With r²SCAN, we obtain for Ca2AuIn in P4/mmm a width of the hyperbolic region of 0.00 eV and a ⟨ε2^inter⟩ (800–2500 nm) of 30.

With r²SCAN, we obtain for YMg3Ni in P21/m a width of the hyperbolic region of 0.00 eV and a ⟨ε2^inter⟩ (800–2500 nm) of 50.

With r²SCAN, we obtain for La2Rh5Ga4 in Fmmm a width of the hyperbolic region of 0.00 eV and a ⟨ε2^inter⟩ (800–2500 nm) of 47.

With r²SCAN, we obtain for SrRh2Zn9 in I41/amd a width of the hyperbolic region of 0.00 eV and a ⟨ε2^inter⟩ (800–2500 nm) of 53.